Computed values

[vdW-DF2] Cs2AgAs in Cmcm: ΔHf = -0.58 eV atom⁻¹
[r2SCAN] BaTa2Se6 in C2/m: ΔHf = -1.08 eV atom⁻¹
[PET-MAD-S 1.6 (machine-learned potential)] FrCs2I2Br in Cm: ΔHf = -1.93 eV atom⁻¹
[PBEsol] Y2PdAg in Fm-3m: ΔHf = -0.59 eV atom⁻¹
[MACE-MPA-0 (machine-learned potential)] LaCo2P in Cmmm: ΔHf = -0.63 eV atom⁻¹
[mBEEF] PbGe4S2Te3 in Cm (remark: doubtful: it includes the strain energy of another functional's geometry): ΔHf = -0.10 eV atom⁻¹
[LDA] Al4GeO8 in C2/m (remark: doubtful: it includes the strain energy of another functional's geometry): ΔHf = -3.09 eV atom⁻¹
[r2SCAN] TbMn4Si2 in Cmmm: ΔHf = -0.44 eV atom⁻¹
[HSE06] CaZr2Ag2 in I4/mmm: ΔHf = 0.15 eV atom⁻¹
[SCAN+rVV10] CsTaSBr4 in C2 (remark: doubtful: it includes the strain energy of another functional's geometry): ΔHf = -1.51 eV atom⁻¹
[r2SCAN] ε-Fe2N-type W2C: ΔHf = 0.01 eV atom⁻¹; vs experiment: W2C (phase not stated): formation enthalpy -6.3 kcal/mol, or -0.0911 eV/atom (298 K, combustion calorimetry)
[r2SCAN] Hg5Se3Te2 in Imm2: ΔHf = -0.22 eV atom⁻¹